Simulation summary

At the r2SCAN, Reuss's bound at 300 K level, BiSc3Te2 (R-3m) shows a B_R (300 K, r2SCAN) of 62.2 GPa.
At the r2SCAN, Reuss's bound at 300 K level, G-phase Mg6Ni16Ge7 shows a B_R (300 K, r2SCAN) of 140.3 GPa.